DFT results

According to DFT-r2SCAN, interstitial N in Ca3Pt3Ga (Cmcm) has an E_b of one added N atom of 0.01 eV, an excess volume of the cell with one added N atom over the pristine cell of 1.7 Å3 and a ΔM_tot of the cell on adding one N atom of 0.00 μB.